Computed values

DFT (r2SCAN) predicts that LaCu2Au [#63] has a mean distance from Cu to its 12 nearest neighbours of 3.001 Å.